Calculated properties

Compound; Symmetry; System; Theory; Remark; Result
ZnIn2Te4; I-42m; -; r2SCAN+rVV10 shifted to the HSE06 gap; -; "calculated absorption onset energy minus bandgap 0.07 eV; energy at which direct absorption first reaches 10 per micrometre 2.46 eV; direct optical absorption coefficient α at λ = 589 nm 5.1 per μm; limiting efficiency of a 0.5-micrometre-thick solar cell based on the direct absorption spectrum 29.0 %"
ThSi2-type barium digermanide; -; -; PBEsol+SOC; -; E_f -0.6 eV/atom
C substituting for Si at the NiSi2(001)/Si(001) interface; -; 1.69 × 10¹⁴ atoms per square centimeter; DFT-r2SCAN; "another sort of site lies lower; an idealized interface; this method failed its lab check"; "relative energy when substituting for Si in the bulk-like region of Si (main interface site = 0) 0.02 eV; energy change on moving the dopant from the main interface site to the Si lattice site in the seventh atomic layer on the Si side -0.03 eV; substitutional impurity energy in the third atomic plane of silicon, referenced to the principal interface site 0.00 eV; E_rel (substitutional, Si atomic layer 2, main interface site = 0) 0.36 eV; site energy w.r.t. the main interface site (substitutional, 1st Si atomic layer) 0.64 eV; energy difference ΔE (Ni site in the bulk-like region of NiSi2 minus main interfacial site) 1.93 eV"
W(110) [Im-3m] grown on Os(10-11) [P63/mmc], fit 3; -; -; r2SCAN+rVV10; -; "interface separation energy 6.57 J m-2; minimum distance across the interface d_min 2.49 Å; CPD -0.319 eV"
Ag3Zn13; Amm2, No. 38; -; DFT-r2SCAN; -; "unscreened free-carrier plasma energy ħω_p 7.91 eV; minimum principal-axis bare plasma energy ħω_p,min 7.68 eV; lowest plasmon energy 11.16 eV; localized surface plasmon resonance quality factor −ε1/ε2 at 633 nm 2.3; αs (opaque sample) 13 %; fraction of daylight transmitted by a 10-nm-thick film 19 %"
Tm6UO12; R-3, No. 148; oxygen self-interstitial (O_i); r2SCAN with HSE06 band edges; 4f levels left out; "trap level Et − Ev (+/0) 0.95 eV; trap depth Ec − Et (+/0) 2.77 eV; trap level Et − Ev (0/2−) 1.65 eV; trap depth Ec − Et (0/2−) 2.07 eV"
Ti2MnFe; Pm-3m, No. 221; -; DFT (LDA); -; magnetic moment per atom 0.1 Bohr magnetons per atom
MgCd3Te4; I-42m; -; DFT-r2SCAN; -; "powder SHG coefficient 36.4 pm/V; largest nonlinear optical coefficient d with fundamental and second harmonic polarised in the same direction 49.8 pm/V; nonlinear optical Miller delta δM 0.200 pm/V"